First-principles data

DFT (r2SCAN) predicts that CsCl-type MgHg has a density of states N(E) averaged over approximately E$_{F}$ ± 0.2 eV of 0.323 states/eV per atom and a mean Fermi velocity ⟨v$_{F}$⟩ of 14.83 10⁵ m/s. DFT (r2SCAN) predicts that Zr$_{3}$CN$_{2}$ in I4/mmm, No. 139 has a density of states N(E) averaged over approximately E$_{F}$ ± 0.2 eV of 0.261 states/eV per atom, a Voigt–Reuss–Hill shear modulus of 175.5 GPa, a Young's modulus E in the Hill approximation of 427.3 GPa, a c$_{11}$ of 481.6 GPa, a c$_{12}$ of 167.3 GPa and a c$_{13}$ of 115.0 GPa. DFT-PBE gives Ta2ZnSn in Pmmm a density of states N(E) averaged over approximately E$_{F}$ ± 0.2 eV of 0.524 states/eV per atom. DFT (r2SCAN) gives In in I4/mmm a density of states N(E) averaged over approximately E$_{F}$ ± 0.2 eV of 0.447 states/eV per atom, a mean Fermi velocity ⟨v$_{F}$⟩ of 15.59 10⁵ m/s, a c$_{11}$ of 36.18 GPa, a c$_{12}$ of 40.89 GPa, a c$_{13}$ of 45.83 GPa and a c$_{33}$ of 39.90 GPa. As measured, it has a C11 of 44.5 GPa (single crystal, 293 K), a C12 of 39.5 GPa (single crystal, 293 K), a C13 of 41.51 GPa (bct, single crystal, 300 K) and a C33 of 45.15 GPa (tetragonal, single crystal, 300 K, adiabatic). optB88-vdW gives Hf$_{4}$CN$_{2}$ in I4/mmm, No. 139 a density of states N(E) averaged over approximately E$_{F}$ ± 0.2 eV of 0.477 states/eV per atom. revPBE gives LaZn in Pm$\bar{3}$m, No. 221 (biaxial ε$_{∥}$ = -1%, (110) plane) a density of states N(E) averaged over approximately E$_{F}$ ± 0.2 eV of 1.032 states/eV per atom, a mean Fermi velocity ⟨v$_{F}$⟩ of 4.069 10⁵ m/s, an elastic strain energy of 1.096 meV per atom and a mean in-plane normal stress in the tension-positive convention of -0.791 GPa. DFT (LDA) predicts that rock-salt ScP in Fm$\bar{3}$m, No. 225 has a density of states N(E) averaged over approximately E$_{F}$ ± 0.2 eV of 0.133 states/eV per atom. rVV10 gives Cu2Al3 in P-3m1 (+2% biaxial strain in the (0001) plane, other dimensions held) a density of states N(E) averaged over approximately E$_{F}$ ± 0.2 eV of 0.313 states/eV per atom, an elastic strain energy of 9.024 meV per atom and a mean in-plane normal stress in the tension-positive convention of 4.412 GPa. optB88-vdW predicts that the (100) face of MoGeSi in I4mm, No. 107 (film 6.6 angstroms in thickness) has a density of states N(E) averaged over approximately E$_{F}$ ± 0.2 eV of 0.782 states/eV per atom. PW91 gives MoP in P-6m2 (+1.6% uniaxial strain along [0001]) a density of states N(E) averaged over approximately E$_{F}$ ± 0.2 eV of 0.397 states/eV per atom, a mean Fermi velocity ⟨v$_{F}$⟩ of 6.105 10⁵ m/s, an elastic strain energy of 4.342 meV per atom and an axial stress under uniaxial loading (tensile positive) of 5.743 GPa. DFT-PBEsol predicts that Co$_{2}$ZrSi$_{2}$ in I4/mmm, No. 139 (under an applied pressure of 10 GPa) has a density of states N(E) averaged over approximately E$_{F}$ ± 0.2 eV of 0.468 states/eV per atom, a Voigt–Reuss–Hill shear modulus of 133.9 GPa, a Young's modulus E in the Hill approximation of 339.4 GPa, a c$_{11}$ of 383.7 GPa, a c$_{12}$ of 172.8 GPa and a c$_{13}$ of 165.4 GPa. PBE+D3(BJ) gives LiAgGe in P6$_{3}$mc, No. 186 (with the lattice vectors of LiGaGe) a density of states N(E) averaged over approximately E$_{F}$ ± 0.2 eV of 0.372 states/eV per atom.